First-principles data

In5PAs3Sb [R3m] / GFN1-xTB (tight binding) / cell volume V (hexagonal axes): 867.5 Å³ / number of atoms in the cell: 30
monoclinic Zn4TiGe2SiN8 [P2_1] / r2SCAN / cell volume V (32 atoms): 360.3 Å³